Simulation summary

Q: What does rev-vdW-DF2 give for CuGa3As2Se2 in P-4m2?
A: The lowest ω_opt(Γ) (< 0 if imaginary) is 57.35 cm⁻¹.

Q: What does r²SCAN+rVV10 give for a neutral missing N atom in LaCa2N in P4/nmm (N-rich)?
A: The E_form is 3.34 eV.

Task: estimate the GGA-PBEsol result for Na3Rb2CsSb2 in R-3m.
Answer: lowest ω_opt(Γ) (< 0 if imaginary) -29.62 cm⁻¹

Task: estimate the r²SCAN + SOC result for Fe2ThSiC in Cmcm.
Answer: magnetocrystalline anisotropy K 2.47 MJ/m³ and E_MAE 0.57 meV per magnetic atom

Q: What does perturbation theory (r²SCAN) give for Bi2TeS2 in R-3m?
A: The ion-clamped dielectric constant passed to AMSET is 15.5.

Task: estimate the r²SCAN+rVV10 shifted to the HSE06 gap result for PuPbK2Te4 in P2/m.
Answer: n (λ = 589 nm, E at 35° to c) 2.65, index of refraction at 53° to the a-axis for a wavelength of 589 nm 3.03 and refractive index at 589 nm for light polarized along b 3.19

Task: estimate the r²SCAN with HSE06 band edges result for Ni2B on GaN(10-10) (remark: this method failed its lab check).
Answer: n-type SBH 0.92 eV and p-type SBH 2.24 eV

Q: What does r²SCAN give for calcium sulfate (CaSO4) in Pmn2_1?
A: The calculated E_gap is 6.75 eV.

Q: What does r²SCAN give for Mn2NbB4 in Immm?
A: The mean atomic volume is 8.9 Å³/atom.

Q: What does WC give for In4CsI5 in I4/m (remark: doubtful: it includes the strain energy of another functional's geometry)?
A: The E_form is -0.73 eV/atom.

Task: estimate the r²SCAN+rVV10 result for the (001) surface of C6H5O4N3 in P-1.
Answer: surface formation energy 0.18 J/m^2

Q: What does r²SCAN give for ZnMgTe2 in P-4m2?
A: The E_form is -0.80 eV/atom.

Task: estimate the GGA-PBEsol result for SnLiNO in R3m (remark: without LO-TO splitting).
Answer: maximum zone-center phonon frequency (no LO-TO splitting) 648 cm⁻¹

Task: estimate the r²SCAN result for amorphous Ni59Co26Hf15 (remark: a learned potential made the glass).
Answer: mass density (ρ) 10.490 g/cc and ΔE_form -0.125 eV/atom

Task: estimate the PET-OMAD-S (machine-learned potential) result for Cd2MgS2Te in P3m1 (at 1.5 GPa).
Answer: lowest ω_opt(Γ) (< 0 if imaginary) 32.18 cm⁻¹

Task: estimate the r²SCAN shifted to the HSE06 gap result for RaGeN2 in Cmce.
Answer: direct absorption onset at α = 1 μm⁻¹ 3.47 eV, calculated E_onset − Eg 0.39 eV, direct absorption onset at α = 10 μm⁻¹ 4.29 eV, α_dir(589 nm) 0.00 per μm and theoretical maximum power conversion efficiency of a 0.5 μm thick solar cell from direct absorption 1.3 %